Computed values

Within r2SCAN, Li$_2$ZrF$_6$ (dilithium hexafluorozirconate) (P-31m, No. 162) is found to have a per-axis rms displacement of Li atoms from equilibrium at 0 K of 0.087 Å, a per-axis rms displacement of Zr atoms from equilibrium at 0 K of 0.036 Å and a per-axis rms displacement of F atoms from equilibrium at 0 K of 0.063 Å.

Within SCAN0, MoW$_3$O$_{12}$ (Pm, No. 6) ((001)-plane biaxial strain: -0.8%) is found to have a calculated min. direct gap of 3.708 eV.

Within r2SCAN+rVV10, PtGeSeS2 (C2/m) (at 600 K) is found to have a median mean free path of heat carriers of 36 nm, a median speed of heat-carrying phonons of 2.6 km s⁻¹ and a median phonon scattering time for heat-carrying modes of 13 ps.

Within r2SCAN with HSE06 band edges, a F substitutional on O in B8 baria (under the most favorable growth conditions for the defect) (remark: further charges may be stable) is found to have an E$_{form}$ at the VBM (q = +1) of -2.90 eV.

CrP$_3$O$_9$ (chromium(III) metaphosphate) (Cc, No. 9) was studied in r2SCAN+U, where its stiffness matrix element C$_{44}$ equals 51.4 GPa, its stiffness matrix element C$_{55}$ equals 57.9 GPa, its stiffness matrix element C$_{66}$ equals 70.0 GPa, its stiffness matrix element C$_{15}$ equals -18.3 GPa, its stiffness matrix element C$_{25}$ equals 1.3 GPa and its stiffness matrix element C$_{35}$ equals 1.0 GPa.

Within PBEsol, Mg$_2$Pd$_3$Si (R-3m, No. 166) is found to have a lowest zone-center optical phonon frequency (negative if imaginary) of -33.71 cm^-1.

SrAg$_5$ (P6/mmm, No. 191) (biaxially strained by +3% in the (11-20) plane, cell otherwise fixed) was studied in HSE06, where its lowest zone-center optical phonon frequency (negative if imaginary) equals 43.13 cm^-1.

Within r2SCAN+rVV10, SrAgCl$_4$ (Pmmn, No. 59) is found to have a luminous transmittance of a 10 nm thick film of 90 %, a hyperbolic bandwidth of 1.92 eV and an average interband ε₂ between 800 and 2500 nm of 2.2.

Within r2SCAN, V$_4$C$_3$ (Cmmm, No. 65) is found to have a mass density of 5.77 g/cm3, an energy relative to competing phases of 64 meV atom⁻¹, a cohesion energy of 6.51 eV atom⁻¹ and a DOS(E$_F$) of 0.61 per eV per atom.

Ca2Bi2Se5 (P-3m1) was studied in r2SCAN+rVV10, where its electric field gradient (EFG) V$_{zz}$ at calcium nuclei equals -0.09 ×10²¹ V/m², its (V$_{xx}$ − V$_{yy}$)/V$_{zz}$ at the Ca site equals 0.00, its modulus of the calcium nuclear quadrupole coupling e²Qq/h equals 0.089 MHz, its highest Ca NQR frequency equals 0.019 MHz, its electric field gradient (EFG) V$_{zz}$ at bismuth nuclei equals 2.92 ×10²¹ V/m² and its (V$_{xx}$ − V$_{yy}$)/V$_{zz}$ at the Bi site equals 0.00.

CuInTe$_2$ (copper indium ditelluride) (Pmn2$_1$, No. 31) was studied in r2SCAN, where its enthalpy of formation equals -0.32 eV atom⁻¹. Measurements on CuInTe2 (I-42d) find a formation enthalpy of -107.1 kJ/mol, or -0.2775 eV/atom.

Rh4Co (I4/m) was studied in PBEsol, where its C13 equals 199.2 GPa, its C33 equals 409.7 GPa, its C44 equals 194.8 GPa, its highest spin moment of any atom equals 1.573 Bohr magnetons, its ν (Hill average) equals 0.261 and its longitudinal sound velocity v$_l$ (polycrystalline) equals 6.292 km s⁻¹.

Within BEEF-vdW, MgSc3S (Cmmm) is found to have a volume of 23.0 Å³/atom.

the (001) CrPdAs surface (Pnma, No. 62) (15.1-Å-thick slab) was studied in PBEsol, where its magnetic moment per atom equals 1.01 μB/atom.

Within r2SCAN, RbLi2BiBr3Cl3 (P1) (remark: doubtful) is found to have a directionally averaged hole effective mass (harmonic mean) of 2.952 m_e.

Ta2Si3C4Ge (I-4m2) (-4.5% biaxial strain in the (110) plane, other dimensions held) was studied in PET-OMat-S (machine-learned potential), where its lowest zone-center optical phonon frequency (negative if imaginary) equals 37.84 cm^-1.

Interstitial H in hexagonal zinc monoselenide (under the most favorable growth conditions for the defect) was studied in r2SCAN with HSE06 band edges, where its E$_{form}$ at the VBM (q = +1) equals 0.89 eV and its E$_{form}$ at the VBM (q = -1) equals 3.98 eV.

Within SevenNet-l3i5 (machine-learned potential), Zr$_6$CB$_5$ (P4/mmm, No. 123) is found to have an enthalpy of formation of -0.46 eV atom⁻¹.

B$_2$AsP (I-42d, No. 122) was studied in HSE06, where its calculated band-gap energy equals 1.86 eV.

Within r2SCAN+rVV10, Bi$_2$RuO$_5$ (P1, No. 1) is found to have a mass density of 8.93 g/cm3, an energy relative to competing phases of 34 meV atom⁻¹ and a cohesion energy of 4.52 eV atom⁻¹.

Within r2SCAN+SOC, RbTlAu2I4 (I222) is found to have a hole-band spin splitting of 85 meV, a valence-band spin-splitting coefficient α of 0.44 eV Å, a SOC-induced conduction-band spin splitting of 120 meV and a spin-splitting parameter α of the conduction band of 0.99 eV Å.

Within r2SCAN, LaCrB4 (Pbam, orthorhombic) is found to have a density of states at the Fermi level of 0.051 per eV per atom.

CeCr$_2$Al$_{20}$ (Fd-3m, No. 227) was studied in r2SCAN, where its cerium phonon band centre equals 118 cm^-1, its chromium phonon band centre equals 231 cm^-1 and its aluminum phonon band centre equals 245 cm^-1.

Within r2SCAN, Mg$_3$Y$_4$Bi (R-3m, No. 166) is found to have a near-Fermi-level density of states (DOS, window half-width ≈ 0.2 eV) of 0.700 states/eV per atom.

Li$_2$CrVO$_4$ (P2/m, No. 10) was studied in r2SCAN+U, where its spontaneous magnetization equals 0.16 T.

BaPtO3 (barium platinate) (P63mc) (at 300 K) was studied in r2SCAN, where its lattice thermal conductivity (κ$_l$) along [100] equals 2.1 W/(m K), its κ$_{ph}$ ∥ b equals 2.1 W/(m K) and its κ$_{ph}$ ∥ c equals 26 W/(m K).

Within AMSET without the carriers' screening of phonons (r2SCAN's bands fitted to HSE06's, with spin-orbit coupling), CdI2-type GeI2 (P-3m1) is found to have an AMSET-predicted Seebeck coefficient α at 900 K for 10¹⁹ cm⁻³ electron doping of -366 uV/K, a μ$_e$ (AMSET, 900 K, second-best axis) of 10 cm² V⁻¹ s⁻¹ and an electron POP scattering rate at 900 K (undoped crystal) of 494.8 per ps.

Within r2SCAN+rVV10, Y$_8$As$_3$Te$_4$Se (R-3m, No. 166) is found to have an interband imaginary permittivity ε″ at 3 eV of 5.4 and an interband imaginary permittivity ε″ at 5 eV of 9.7.

an Ag(111) contact on RbDyO$_2$(10-14) was studied in r2SCAN+rVV10 with HSE06 band edges (remark: this method failed a lab check: a barrier's change between two metals on one substrate; 4f levels left out), where its φ$_{Bn}$ equals 2.66 eV and its φ$_{Bp}$ equals 2.37 eV.

Ac$_6$ZnSi$_2$S$_{14}$ (P3, No. 143) was studied in r2SCAN+rVV10, where its mean Bader charge on zinc atoms equals 0.88 e, its mean Bader charge on actinium atoms equals 2.10 e, its mean Bader charge on silicon atoms equals 2.71 e and its mean Bader charge on sulfur atoms equals -1.35 e.

Within PBEsol, TiPtCu4 (F-43m) (+1.5% shear strain between [110] and [001]) (remark: without LO-TO splitting) is found to have a highest-frequency Γ mode without LO–TO splitting of 394 cm^-1.

Co$_2$V$_2$O$_7$ (cobalt(II) pyrovanadate) (C2/c, No. 15) was studied in PBEsol+DMFT, where its long-time d-shell moment in the paramagnet (maximum over sites) equals 2.807 Bohr magnetons and its largest instantaneous d-shell moment m$_{inst}$ equals 2.848 Bohr magnetons.